First-principles data

Interstitial H in Ho3ScO6 (R-3) was studied in r²SCAN, against HSE06's band edges (remark: 4f levels left out), where its donor energy level below the bottom of the conduction band equals 2.44 eV, its deepest defect level measured from the nearest band edge equals 2.44 eV, its acceptor transition level relative to the valence band maximum equals 3.65 eV and its formation energy of interstitial H⁺ with the Fermi level at the valence band maximum equals -1.79 eV.